Computed values

| Crystal | Symmetry | Method | Mean atomic volume [Å³/atom] |
|---|---|---|---|
| AgSn | P21/m | r²SCAN+rVV10 | 21.5 |
| hexagonal Ba₂Rh₁₂Si₇ | P-6, no. 174 | r²SCAN | 15.6 |